Simulation summary

r2SCAN meta-GGA gives RuSi4P4 (P1) (at 600 K) a frequency below which heat is carried (50%) of 96 cm-1 and a frequency below which heat is carried (90%) of 183 cm-1.
PBEsol+DMFT predicts that Pb4Fe3O8F (P4/mmm) (at 3 GPa) has a largest lasting moment of a d shell in the paramagnet of 4.665 μB and a largest instantaneous moment of a d shell of 4.696 μB.
DFT (PBEsol) gives InGa3P3Sb (R3m, No. 160) a lowest optical phonon at the zone centre (negative if imaginary) of 26.72 cm⁻¹.
r2SCAN meta-GGA gives BaC2O2N2 (R-3c, No. 167) an energy above hull of 0.0 meV/atom, a cohesive energy of 6.01 eV/atom and a density of 3.72 g/cm³.